6H-Ba3NdRu2O9 by DFT-r2SCAN -> formation energy -2.45 eV per atom